r²SCAN+rVV10 run on cubic CdSe(100)/CuInTe2(001) interface, fit 2 finished: d_min across the interface = 2.43 Å
r²SCAN+rVV10 run on HfTe5(021)/InF3(01-12) interface finished: minimum atom–atom distance between film and substrate = 2.15 Å, dipole potential step across the interface = -0.85 eV
WC run on LiLa2FeO6 in #148 (remark: not the ground state) finished: largest on-site spin moment = 2.284 Bohr magnetons
r²SCAN+rVV10 run on C6H5Ag2ClO5S in P21/c finished: E_hull = 281 meV atom⁻¹, cohesive energy of the solid = 4.60 eV per atom, theoretical density = 3.17 g/cm^3